Calculated properties

At the r2SCAN level, hexagonal BaIr2In9 [P6/mmm] shows a heat capacity Cv at 50 K of 161 J/(mol K), a heat capacity Cv at 100 K of 245 J/(mol K), a heat capacity Cv at 200 K of 283 J/(mol K), a heat capacity Cv at 298 K of 292 J/(mol K), a heat capacity Cv at 600 K of 298 J/(mol K) and a heat capacity Cv at 1000 K of 299 J/(mol K).
According to r2SCAN+rVV10, 74TiO2-26BaO glass (mol%) (remark: a learned potential made the glass) has a phonon entropy Sph (T = 300 K) of 2.43 k_B per atom and a zero-point energy (ZPE) of 68.9 meV per atom.